Simulation summary

Zr2NiAsP [P63/mmc]
functional: r2SCAN+rVV10
unit-cell volume (Z = 2): 166.0 Å³